Calculations on Zr3Ti2 (C2/c) with DFT-r2SCAN yield a conventional cell volume of 420.6 Å³, a number of atoms in the cell of 20 and a volume per atom of 21.03 Å³.
With DFT-r2SCAN, we obtain for CuAlO(AsO4) (P21/c) a cell volume V (Z = 4) of 415.4 Å³.
Calculations on BaSrHfNbO₆ (F-43m) with DFT-r2SCAN yield a volume of the conventional unit cell of 554.8 Å³ and a number of atoms in the cell of 40.
With PET-OMat-S (machine-learned potential), we obtain for Tl₂LiInCl₆ (P-3m1) a conventional cell volume of 288.9 Å³ and a number of atoms in the cell of 10.